Computed values

Calculations on tetragonal RbK₂VO₄ (I4̄2m) with HSE yield a theoretical least direct gap of 5.55 eV and a theoretical band gap with spin-orbit coupling of 5.44 eV.